Calculated properties

| formula | symmetry | theory | conventional cell volume [Å³] | number of atoms in the cell |
|---|---|---|---|---|
| GaNbS5W | P3, No. 143 | r²SCAN+rVV10 | 1564 | 80 |